Calculated properties

Crystal & Space group & Method & Result \\
\hline
AlZn$_{6}$Cu$_{2}$ & C2/m, no. 12 & r2SCAN & closest Cu–Al contact distance 2.57 Å; closest Cu–Zn contact distance 2.61 Å; closest Zn–Zn contact distance 2.61 Å \\
Y$_{6}$GeP$_{2}$Se$_{3}$ & C2/m, no. 12 & r2SCAN & closest Y–P contact distance 2.79 Å; closest Y–Ge contact distance 2.83 Å; closest Y–Se contact distance 2.93 Å \\
NiFrAsO$_{4}$ & R-3, no. 148 & r2SCAN+U & closest As–O contact distance 1.67 Å; closest Ni–O contact distance 2.08 Å; closest Fr–O contact distance 2.98 Å \\
MoW$_{2}$Te$_{2}$S$_{4}$ & P-6m2, no. 187 & r2SCAN+rVV10 & closest W–S contact distance 2.43 Å; closest Mo–Te contact distance 2.68 Å \\
LaAg10Al2 & Fmmm & r2SCAN & closest Ag–Ag contact distance 2.70 Å; closest Ag–Al contact distance 2.70 Å; closest La–Ag contact distance 3.31 Å \\
VFeCoRu & Pmmm & r2SCAN & closest Fe–Co contact distance 2.50 Å; closest V–Ru contact distance 2.50 Å \\
AuAgCa$_{2}$P$_{2}$ & P-6m2, no. 187 & r2SCAN & closest Ag–P contact distance 2.48 Å; closest Au–P contact distance 2.48 Å; closest Ca–Au contact distance 3.16 Å \\
CuCoSrGe$_{2}$ & I-4m2, no. 119 & r2SCAN & closest Co–Ge contact distance 2.42 Å; closest Cu–Ge contact distance 2.42 Å; closest Sr–Ge contact distance 3.26 Å \\
In$_{2}$Mg$_{5}$Ca & Immm, no. 71 & r2SCAN & closest Mg–In contact distance 2.93 Å; closest Ca–In contact distance 3.31 Å \\
AlGaCu & F-43m, no. 216 & r2SCAN & closest Cu–Al contact distance 2.48 Å; closest Cu–Ga contact distance 2.48 Å \\
Nb$_{2}$CoS$_{4}$ & Pnnm, no. 58 & r2SCAN & closest Co–S contact distance 2.38 Å; closest Nb–S contact distance 2.48 Å \\
TaRaF$_{7}$ & P2$_{1}$/m, no. 11 & r2SCAN & closest Ta–F contact distance 1.92 Å; closest Ra–F contact distance 2.76 Å \\
Cr$_{3}$Cu$_{3}$Te$_{8}$ & R-3m, no. 166 & r2SCAN & closest Cu–Te contact distance 2.55 Å; closest Cr–Te contact distance 2.71 Å \\
Mn2PdPt5 & Pbam & r2SCAN & closest Mn–Pd contact distance 2.75 Å; closest Mn–Pt contact distance 2.76 Å; closest Pt–Pt contact distance 2.76 Å \\
NpHgTl$_{2}$Br$_{6}$ & R3, no. 146 & r2SCAN+rVV10 & closest Np–Br contact distance 2.76 Å; closest Tl–Br contact distance 3.24 Å; closest Tl–Hg contact distance 3.42 Å \\
CuAl2Si2O7F2 & Pnma & r2SCAN & closest Si–O contact distance 1.63 Å; closest Al–F contact distance 1.81 Å; closest Cu–O contact distance 1.94 Å \\
AlGaCu$_{2}$Fe$_{2}$Ti$_{2}$ & P-4m2, no. 115 & r2SCAN & closest Cu–Al contact distance 2.57 Å; closest Ti–Cu contact distance 2.57 Å; closest Ti–Fe contact distance 2.57 Å; closest Fe–Ga contact distance 2.58 Å \\
Bi17W3O33 & P1 & r2SCAN+U & closest W–O contact distance 1.77 Å; closest Bi–O contact distance 2.07 Å \\
HgCuAg$_{2}$Cl$_{6}$ & P1, no. 1 & r2SCAN+rVV10 & closest Cu–Cl contact distance 2.28 Å; closest Hg–Cl contact distance 2.40 Å; closest Ag–Cl contact distance 2.54 Å \\
Sr2AgSn8 & P4/mmm & r2SCAN & closest Ag–Sn contact distance 2.93 Å; closest Sn–Sn contact distance 3.11 Å; closest Sr–Sn contact distance 3.41 Å \\
InPt$_{3}$Ca$_{2}$Si$_{4}$ & P-4m2, no. 115 & r2SCAN & closest Pt–Si contact distance 2.37 Å; closest In–Si contact distance 2.63 Å; closest Ca–Si contact distance 3.17 Å \\
RuYb$_{2}$B$_{6}$ & Pbam, no. 55 & r2SCAN & closest B–B contact distance 1.72 Å; closest Ru–B contact distance 2.32 Å; closest Yb–B contact distance 2.55 Å \\
C$_{9}$H$_{9}$NO$_{2}$ & P-1, no. 2 & r2SCAN+rVV10 & closest H–N contact distance 1.01 Å; closest C–H contact distance 1.08 Å; closest C–O contact distance 1.23 Å; closest C–C contact distance 1.38 Å \\
CuCeRb$_{2}$F$_{8}$ & P-1, no. 2 & r2SCAN & closest Cu–F contact distance 1.84 Å; closest Ce–F contact distance 2.15 Å; closest Rb–F contact distance 2.77 Å \\
CoCaNa$_{2}$Cl$_{6}$ & R3, no. 146 & r2SCAN+U & closest Co–Cl contact distance 2.46 Å; closest Ca–Cl contact distance 2.70 Å; closest Na–Cl contact distance 2.72 Å \\
CuAuIn2Te4 & I-4 & r2SCAN+rVV10 & closest Cu–Te contact distance 2.57 Å; closest Au–Te contact distance 2.72 Å; closest In–Te contact distance 2.81 Å \\
SnIr$_{2}$Y$_{2}$ & Immm, no. 71 & r2SCAN & closest Ir–Ir contact distance 2.56 Å; closest Ir–Sn contact distance 2.72 Å; closest Y–Ir contact distance 2.99 Å \\
Ba2CaAuO6 & Fm-3m & r2SCAN & closest Au–O contact distance 1.97 Å; closest Ca–O contact distance 2.23 Å; closest Ba–O contact distance 2.98 Å \\
Mo$_{3}$ZrRb$_{2}$O$_{12}$ & C2/c, no. 15 & r2SCAN & closest Mo–O contact distance 1.72 Å; closest Zr–O contact distance 2.07 Å; closest Rb–O contact distance 2.91 Å \\
IrRhNiSc & Pmmm, no. 47 & r2SCAN & closest Ni–Ir contact distance 2.68 Å; closest Sc–Rh contact distance 2.68 Å \\
W$_{2}$O$_{2}$Te$_{3}$Se$_{4}$Cl$_{8}$ & Cc, no. 9 & r2SCAN+U+rVV10 & closest W–O contact distance 1.75 Å; closest W–Cl contact distance 2.35 Å; closest Te–Se contact distance 2.49 Å \\
Fe$_{4}$TaZr$_{5}$ & P4/mmm, no. 123 & r2SCAN & closest Zr–Fe contact distance 2.75 Å; closest Zr–Ta contact distance 3.02 Å \\